First-principles data

According to r2SCAN, MgZnW2N4 (space group P-3m1) has a calculated least direct gap with spin-orbit coupling of 1.93 eV. At the r2SCAN+rVV10 level, AgBaPoF (space group #129) shows a calculated least direct gap with spin-orbit coupling of 0.77 eV. At the r2SCAN+rVV10 level, SbPO$_{2}$Cl$_{6}$ (space group #14) shows a calculated least direct gap with spin-orbit coupling of 2.82 eV. According to r2SCAN+rVV10, AlInAu$_{2}$Te$_{4}$ (space group #82) has a calculated least direct gap with spin-orbit coupling of 0.05 eV. At the r2SCAN+rVV10 level, WMo3S8 (space group P-6m2) shows a calculated least direct gap with spin-orbit coupling of 1.38 eV. According to r2SCAN, BiIrZr (space group #216) has a calculated least direct gap with spin-orbit coupling of 0.42 eV. According to r2SCAN, V$_{2}$YTlO$_{8}$ (space group #119) has a calculated least direct gap with spin-orbit coupling of 2.11 eV. According to r2SCAN+rVV10, Bi$_{2}$Ca$_{2}$KCs (space group #99) has a calculated least direct gap with spin-orbit coupling of 1.12 eV. Experiment gives Rb3Bi2Br9 (orthorhombic, Pnma) a band gap of 2.62 eV. At the r2SCAN+rVV10 level, Rb3Bi2Br9 (space group P21/c) shows a calculated least direct gap with spin-orbit coupling of 2.23 eV. At the r2SCAN level, Sr2H3I (space group P-3m1) shows a calculated least direct gap with spin-orbit coupling of 3.22 eV.